Simulation summary

r2SCAN and HSE06 predicts that Sr₄BiO₇ [#4] has an electronic permittivity of 3.67, an ionic permittivity of 10.8, a refractive index of 1.92, a birefringence of 0.076, a reflectance below the gap of 0.099 and an electronic polarisability of 21.8 Å³ per formula unit.